With RPBE, we obtain for the (0001) facet of Zr$_2$CSb$_2$ [P$\bar{3}$m1, #164] (slab: large) a DFT-RPBE adsorption energy E$_{ads}$ of H of 0.93 eV.
Calculations on the (001) facet of Ca$_2$CuAg intermetallic [Amm2, #38] with RPBE yield a DFT-RPBE adsorption energy E$_{ads}$ of H of -0.258 eV, a CO adsorption energy (RPBE) of -0.79 eV and a RPBE ΔΔE_ads (H − CO) of 0.53 eV.
With RPBE, we obtain for the (10$\bar{1}$0) facet of NiAs-type niobium monosulfide a DFT-RPBE adsorption energy E$_{ads}$ of H of -0.24 eV, a DFT-RPBE adsorption energy E$_{ads}$ of N of -0.06 eV and a ΔE_H* − ΔE_N* (RPBE) of -0.181 eV.
With RPBE, we obtain for the (211) surface of PtCd4 [Im-3m] a DFT-RPBE adsorption energy E$_{ads}$ of H of -0.33 eV, an OH adsorption energy (RPBE) of -0.11 eV and a RPBE ΔΔE_ads (H − OH) of -0.22 eV.